Calculated properties

Within HSE06 hybrid DFT, the H–As complex (H<sub>i</sub>–As<sub>Si</sub>) in alpha-quartz SiO<sub>2</sub> (remark: shallow levels aren't counted) is found to have a lowest stable charge state of -2 e.